DFT results

Calculations on Cl6HfRb2 in P-3m1, no. 164 with r2SCAN+rVV10 yield a cell volume V (9 atoms) of 248.2 Å³ and a volume per atom of 27.58 Å³.